Calculated properties

| Compound | Symmetry | Method | Remark | Result |
|---|---|---|---|---|
| Au1 Co1 | P4/mmm | GGA-PBE | - | unit cell volume 29.17 Å³; number of formula units Z 1 |
| ferrous oxide | P2 | r2SCAN+U | - | unit cell volume (Z = 8) 164.8 Å³ |
| Cr3 Li4 Ni1 O8 | C2/m | r²SCAN | - | unit cell volume (Z = 2) 274.9 Å³ |
| Ag2 Be2 S5 Sn1 | P21 | r2SCAN+rVV10 | - | unit cell volume (Z = 8) 1599 Å³ |
| B2 RuTi | Pm-3m | GGA-PBEsol | - | unit cell volume 28.26 Å³; number of atoms in the cell 2 |
| Sr2SnZrO6 | Fm-3m | r²SCAN | - | unit cell volume 554.2 Å³; number of formula units Z 4 |
| B2 C1 Te1 | I-42d | r²SCAN | - | unit cell volume (Z = 4) 184.5 Å³ |
| Pb1 Te3 Tl4 | I4/mcm | GGA-PBE | - | unit cell volume 1090 Å³; number of atoms in the cell 32 |
| Na2 Nb1 O6 Ta1 | R3 | HSE | - | unit cell volume (hexagonal axes) 356.6 Å³; number of formula units Z 3 |
| Na2ZnSi2O6 | C2/c | r²SCAN | - | unit cell volume 578.2 Å³; number of formula units Z 4; volume per atom 13.14 Å³ |
| Ni4Cu3In3 | P2/m | r²SCAN | - | unit cell volume (10 atoms) 150.0 Å³ |
| divanadium hydride | I41/amd | MACE-MPA-0 (machine-learned potential) | - | unit cell volume (24 atoms) 235.4 Å³ |
| Bi2 Br1 O4 Tl1 | P4/mmm | r2SCAN+rVV10 | - | unit cell volume (8 atoms) 137.4 Å³ |
| K2 Li2 Se1 Te1 | P4mm | BLYP+D3(BJ) | - | unit cell volume 149.0 Å³; number of formula units Z 1 |
| Ga4 Mn1 | Im-3m | SevenNet-0 (machine-learned potential) | - | unit cell volume 176.0 Å³; number of atoms in the cell 10 |
| RuPd8 | I4/mmm | r²SCAN | doubtful: the cells may be in different spin or electronic states, so their differences needn't come from the stated change | unit cell volume 270.4 Å³; number of atoms in the cell 18 |
| F6 Gd1 Sc1 | P-3m1 | GGA-PBE | - | unit cell volume 113.2 Å³; number of formula units Z 1 |
| Hf1 Mo2 O10 Ti1 | P-1 | MACE-MPA-0 (machine-learned potential) | - | unit cell volume 226.1 Å³; number of formula units Z 1 |
| Ag1 Cl6 Cs2 V1 | P-3m1 | r2SCAN+rVV10 | - | unit cell volume (Z = 1) 278.2 Å³; volume per atom 27.82 Å³ |
| W | Pm-3n | r²SCAN | - | unit cell volume 129.5 Å³; number of atoms in the cell 8 |
| TaPdSi | Pnma | r²SCAN | - | unit cell volume 179.0 Å³; number of atoms in the cell 12 |
| Al3 Ge1 Na4 | Pmm2 | PET-OMAD-S (machine-learned potential) | - | unit cell volume 179.7 Å³; number of atoms in the cell 8; volume per atom 22.46 Å³ |
| zinc-blende Si0.5Ge0.5 | F-43m | r²SCAN | - | unit cell volume 170.4 Å³; number of atoms in the cell 8 |
| Ba1 Ca2 Os4 Si4 | I4mm | r²SCAN | - | unit cell volume 460.7 Å³; number of atoms in the cell 22 |
| YNi2Si2 | I4/mmm | GGA-PBE | - | unit cell volume (Z = 2) 150.6 Å³ |
| Si3 Sn1 | Pm-3m | GGA-PBEsol | - | unit cell volume 71.04 Å³; number of formula units Z 1 |
| Ag1 Cu2 Rh1 | P3m1 | GGA-PBEsol | - | unit cell volume 53.43 Å³; number of atoms in the cell 4; volume per atom 13.36 Å³ |
| B1 Ge2 Mo6 | P-31m | LDA | - | unit cell volume (9 atoms) 141.7 Å³; volume per atom 15.75 Å³ |
| BiSe | P-3m1 | r2SCAN+D4 | - | unit cell volume 602.2 Å³; number of atoms in the cell 20 |
| WSnS3Te | Imm2 | PET-OMAD-S (machine-learned potential) | - | unit cell volume 604.8 Å³; number of formula units Z 4; volume per atom 25.20 Å³ |
| Sr2Ru4Ge2AsP | Amm2 | HSE | - | unit cell volume 372.5 Å³; number of atoms in the cell 20 |
| Fe1 O7 Os1 Sr3 | I4mm | r2SCAN+U | - | unit cell volume 319.2 Å³; number of formula units Z 2 |